DFT results

Formula; Symmetry; System; Method; Remark; Work function [eV]
(0 0 1) Mo3VN surface; P4/nmm; -; r²SCAN; -; 3.73
Y2CI2; -; hafnium replacing yttrium in a sheet, substitution level 1/14; r²SCAN; doubtful; 4.30
CuZnOS; P3m1; (11-20) surface, 6.6 Å film; vdW-DF2; -; 6.02
EuAg5; P6/mmm; (10-11) surface, ending in half a plane of Ag over Ag and Ag; r²SCAN; -; 4.02